Computed values

Ge4 La2 Mn1 (space group Amm2, no. 38)
functional: DFT (r2SCAN)
magnetic moment per formula unit: 0.00 μB

B2 Fe5 Ga1 Nb2 (space group P4/mbm, no. 127)
functional: DFT (r2SCAN)
magnetic moment per formula unit: 1.66 μB